Computed values

formula	space group	case	functional	remark	result
amorphous La2O3	-	interstitial Ti	HSE06	this method failed its lab check; a learned potential made the glass	SD of the (+2/0) level above E$_{V}$ over sites 0.08 eV
TiFeAs	P-62m	-	r2SCAN	-	net magnetization 0.00 μB/atom
Ba4SrIr	C2/m	-	r2SCAN	-	Ba 5p orbital occupancy per atom 6.0; band center ε_5p − E$_{F}$ of occupied Ba states -14.33 eV; Ir 5d orbital occupancy per atom 8.7; band center ε_5d − E$_{F}$ of occupied Ir states -2.06 eV
CsCl-type magnesium monoxide	-	at 4 GPa	HSE06	-	electron effective mass 0.31 m0
Pt$_{3}$SnBi$_{5}$	P2/m, #10	-	r2SCAN+rVV10	-	ρλ figure of merit along the worst transport axis 33.9 ×10⁻¹⁶ Ω m²
Hf$_{3}$WCo$_{2}$Ge$_{3}$	Amm2, #38	-	HSE06	-	theoretical band-gap energy 0.00 eV
Ti$_{3}$TeS$_{8}$	R$\bar{3}$m, #166	-	r2SCAN+rVV10	-	energy above the ground-state hull 60 meV per atom; crystal binding energy relative to isolated atoms 4.58 eV atom⁻¹; crystal density 3.43 g/cm³; SOC-corrected formation energy -1.089 eV atom⁻¹
indium trinitrate (In(NO$_{3}$)$_{3}$)	Cc, #9	neutral nitrogen monovacancy, site 4a at 0.43 0.44 0.7, N-rich	r2SCAN	-	defect formation energy without geometry optimisation 7.22 eV; change in net magnetic moment 1 Bohr magnetons
ScAl6GaN8	P3m1	-	DD-r2SCANH	-	theoretical band-gap energy 4.58 eV
Y2PdGa	P21/m	(100) surface, ending in Ga over Y	r2SCAN	-	electron work function 3.76 eV
silver gallate (AgGaO$_{2}$)	Pna2$_{1}$, #33	-	r2SCAN	-	maximum longitudinal piezoelectric stress coefficient 0.55 C/m²; hydrostatic piezoelectric strain coefficient (magnitude) 1.2 pC/N; maximum g$_{33}$ over all directions 184 mV m/N; max. thickness-mode k² 2.3 %; max. thickness-shear k² 9.8 %; highest transverse thin-film piezoelectric coefficient e$_{31}$,f 0.89 C/m²
Hf4ZnC2Bi	P-6m2	-	r2SCAN	-	ε$_{1}$ at 633 nm -6.9; ε$_{2}$ at 633 nm 16
Ta$_{4}$BiS$_{7}$	C2/m, #12	close pair	HSE12s	doubtful: it includes the strain energy of another functional's geometry	pair association energy (negative favors association) -0.039 eV
orpiment (arsenious sulfide)	-	n-type carriers	HSE06+SOC	-	thermoelectric power (TEP) at 900 K with doping of 1e+18 per cubic centimetre -746 μV K⁻¹; thermoelectric power (TEP) at 900 K with doping of 1e+19 per cubic centimetre -548 μV K⁻¹; thermoelectric power (TEP) at 900 K with doping of 1e+20 per cubic centimetre -350 μV K⁻¹; thermoelectric power (TEP) at 900 K with doping of 1e+21 per cubic centimetre -155 μV K⁻¹
KRbLaBiSe4	P2/m	-	LDA	doubtful: it includes the strain energy of another functional's geometry	Rb$_{2}$LaBiSe$_{4}$–K$_{2}$LaBiSe$_{4}$ mixing energy (P2/m endmembers as reference) 6.684 meV per atom
Pd2Zn3In	P6/mmm	-	r2SCAN	-	bare plasma frequency ω$_{pl}$ 6.88 eV; RMS Fermi velocity 8.79 ×10⁵ m/s; bulk resistivity × electron mean free path 9.83 ×10⁻¹⁶ Ω m²; smallest principal plasma frequency 6.23 eV; largest principal plasma frequency 8.03 eV; product of resistivity and electron mean free path along the most favourable axis 7.97 ×10⁻¹⁶ Ω m²